Calculated properties

crystal	symmetry	theory	result
monoclinic Cs3PaU2Te6	#12	r2SCAN+rVV10	magnetic moment 0.00 μB/atom
trigonal InAl3Sb2As2	#156	DFT-r2SCAN	lowest optical phonon at the zone centre (negative if imaginary) 34.87 cm⁻¹; mean lattice thermal conductivity at 300 K 15.79 W/(m K); lattice thermal conductivity across the c axis at 300 K 19.45 W/(m K); lattice thermal conductivity along the c axis at 300 K 8.478 W/(m K); mean lattice thermal conductivity at 300 K with a single isotope of each element 15.91 W/(m K)
NiMoN2	P63/mmc	r2SCAN+DMFT at 600 K with a fixed double counting	magnetic ions' share of the states at the poorer edge of the gap by DMFT, taken as 0 if there is no gap or a wide band sets it 0.00 %
monoclinic CaGa2Cl8	#12	r2SCAN+rVV10	energy above hull 20 meV/atom; cohesive energy 3.48 eV/atom; density 2.52 g/cm³